First-principles data

Crystal & Space group & Functional & Result \\
\hline
Ir$_4$Ba$_{11}$O$_{24}$ & I4$_1$/a & r²SCAN & average Bader charge of Ba 1.60 e; average Bader charge of Ir 2.32 e; average Bader charge of O -1.12 e \\
ZrNF & P2$_1$/c & HSE06 & computed direct band gap 3.76 eV; computed band gap including spin-orbit coupling 3.29 eV \\